1. Pnma Pt2Ge3(001) on Fm-3m Al(110): r2SCAN+rVV10 work of separation 2.05 J/m², shortest distance across 2.48 Å, contact potential 0.51 eV
2. TiSi2-type RuAl2(111)/cubic CdTe(110) interface: r2SCAN+rVV10 work of separation 1.28 J/m², shortest distance across 2.57 Å, interface dipole 0.0218 eV
3. fcc Pt(100)/hexagonal Sc5Si3(10-10) interface: r2SCAN+rVV10 work of separation 5.31 J/m², shortest distance across 2.35 Å, contact potential 2.69 eV
4. C15 NdMg2(100)/rock-salt TbAs(100) interface: r2SCAN+rVV10 work of separation 1.22 J/m², shortest distance across 2.75 Å, contact potential -0.89 eV
5. P63/mmc SrCuAs(10-10) on Fd-3m MgRh2O4(100): r2SCAN+rVV10 work of separation 2.55 J/m², shortest distance across 1.99 Å
6. rhombohedral ZnSnF6(01-12)/hexagonal AgCoO2(0001) interface: r2SCAN+rVV10 work of separation 0.673 J/m², shortest distance across 2.46 Å, interface dipole 2.06 eV
7. cubic HfRu(110)/orthorhombic Pd2B(010) interface: r2SCAN+rVV10 work of separation 3.99 J/m², shortest distance across 2.28 Å, contact potential -0.14 eV
8. bcc Li(100)/fcc Pt(111) interface, coincidence cell 3: r2SCAN+rVV10 work of separation 3.54 J/m², shortest distance across 2.50 Å, contact potential -2.78 eV